| Crystal | Symmetry | Case | Method | Surface electron affinity (EA) [eV] | lab value |
|---|---|---|---|---|---|
| MgRb$_2$Cl$_2$Br$_2$(100) slab | I4/mmm, tetragonal | 12.5 Å thick film | vdW-DF-cx | 1.5 | - |
| ordered Ba$_{0.5}$Ca$_{0.5}$O(102) slab | Pnma, orthorhombic | top layer Ba, then O, Ba and O, from the bulk band edges | DFT (r2SCAN) | 0.2 | - |
| MgSiP2 | Pna21 | (010) surface, ending in P over MgSi, from the bulk band edges | DFT (r2SCAN) | 3.5 | - |
| SrAgSF | P4/nmm | (001) surface, ending in half a plane of Ag over S, from the bulk band edges | hybrid DFT (HSE06) | 3.3 | - |
| ordered Mg$_{0.75}$Zn$_{0.25}$O(210) slab | P-43m, cubic | top layer Zn (out of MgZn), then a half layer of O, a half layer of Mg and 2 O, from the bulk band edges | hybrid DFT (HSE06) | 2.1 | - |
| cadmium(II) selenide (CdSe) | P6$_3$mc, hexagonal | (10-10) face, top layer CdSe, then Cd$_2$Se$_2$, from the bulk band edges | r²SCAN+rVV10 | 5.0 | CdSe (wurtzite, P63mc): surface electron affinity 4.95 eV (300 K) |
| In$_5$AgTe$_8$(103) slab | P-42m, tetragonal | top layer 2 Te, then In, from the bulk band edges | hybrid DFT (HSE06) | 4.6 | - |
| NiCs$_2$Po$_2$(010) slab | Immm, orthorhombic | 8.4 Å thick film | vdW-DF-C09 | 2.4 | - |
| Ag2CdSnTe3S | Cm | (11-1) surface, ending in Ag over Te, from the bulk band edges | hybrid DFT (HSE06) | 5.1 | - |
| In2S3 | P21/m | (010) surface, 13.6 Å film | hybrid DFT (HSE06) | 4.2 | - |
| NiSeO3 | Pnma | (110) surface, ending in half a plane of Se2O2 over O, from the bulk band edges | hybrid DFT (HSE06) | 3.0 | - |
| ZnBaPF(100) slab | P4/nmm, tetragonal | top layer ZnBaPF, then ZnBaPF, from the bulk band edges | DFT (r2SCAN) | 2.9 | - |